Calculated properties

Hf3Ni4Ge4 (Immm) was studied in r²SCAN, where its increase in Raman shift of the highest-energy Raman-allowed mode under a linear compression of 1% equals 16.7 cm^-1.